We ran GGA-PBE on LaZnAs (P63/mmc) and found that its total magnetic moment is 0.00 μB/formula unit.
When Nb2C (P-3m1) is calculated with r2SCAN+rVV10, the total magnetic moment is 0.00 μB/formula unit.
When Bi5Al3Br12 (R32) is calculated with r2SCAN+D4, the total magnetic moment is 0.00 μB/formula unit.
We ran r²SCAN on K2NaAlAs2 (Ibam) and found that its total magnetic moment is 0.00 μB/formula unit.
When Y3BiTi4O14 (C2/c) is calculated with GGA-PBEsol, the total magnetic moment is 0.00 μB/formula unit.
We ran r²SCAN on CdAs4 (P21/c) and found that its total magnetic moment is 0.00 μB/formula unit.
When KLa2H2S2 (R-3m) is calculated with r²SCAN, the total magnetic moment is 0.00 μB/formula unit.
When PbCoSiO4 (Cc) is calculated with r2SCAN+U, the total magnetic moment is 0.00 μB/formula unit.
When LiV4Cr3O12 (P1) is calculated with r²SCAN (remark: another spin order may be lower), the total magnetic moment is 15.0 μB/formula unit.
When Ca7Ni12WO32 (P1) is calculated with r2SCAN+U (remark: the magnetic order is undecided), the total magnetic moment is 4.00 μB/formula unit.
We ran r²SCAN on Ta3Ge2C2 (P63/mmc) and found that its total magnetic moment is 0.00 μB/formula unit.
When DyAl2Si2 (P-3m1) is calculated with r²SCAN (remark: 4f moments left out), the total magnetic moment is 0.00 μB/formula unit.
We ran r²SCAN on SrGeN2 (Pna21) and found that its total magnetic moment is 0.00 μB/formula unit.
When Mg4NiO5 (C2/m) is calculated with r2SCAN+rVV10, the total magnetic moment is 2.0 μB/formula unit.
When YInF6 (Pmn21) is calculated with r2SCAN+rVV10, the total magnetic moment is 0.00 μB/formula unit.
When AuBe5-type ZrNi5 is calculated with r²SCAN, the total magnetic moment is 1.55 μB/formula unit.